First-principles data

1. Ta2NbC3 (P-6m2): PBEsol conventional cell volume (12 atoms) 155.1 Å³
2. HfTiGe2O8 (Imm2): SCAN volume of the conventional unit cell 250.2 Å³, number of formula units Z 2, volume per atom 10.42 Å³
3. Ce2IrPdGe4 (Amm2): r2SCAN unit cell volume 327.5 Å³, number of formula units Z 2, volume per atom 20.47 Å³
4. In2PbBr6 (R3): vdW-DF2 unit cell volume (hexagonal axes, Z = 3) 1066 Å³
5. SrPd2As3P (Imm2): PBEsol unit cell volume (14 atoms) 304.4 Å³, volume per atom 21.74 Å³
6. AuTlI4 (C2/m): PET-MAD-S 1.6 (machine-learned potential) unit-cell volume 500.9 Å³, number of atoms in the cell 12, volume per atom 41.74 Å³
7. Mo2Cl7 (Cmm2): r2SCAN+U+rVV10 volume of the conventional unit cell 491.9 Å³, number of atoms in the cell 18
8. Ge2In2STe4 (Cm): r2SCAN unit cell volume (18 atoms) 539.1 Å³
9. MgSnHg2S4 (I-42m): PBEsol cell volume V 420.2 Å³, number of atoms in the cell 16
10. Sc2C3 (I-43d): r2SCAN volume of the unit cell (40 atoms) 453.6 Å³, volume per atom 11.34 Å³
11. MoWCo3Pt4 (Cm): r2SCAN (remark: doubtful) cell volume 249.5 Å³, number of atoms in the cell 18, volume per atom 13.86 Å³
12. MgHgSeTe (R3m): PET-OMAD-S (machine-learned potential) cell volume V (hexagonal axes) 365.9 Å³, number of formula units Z 3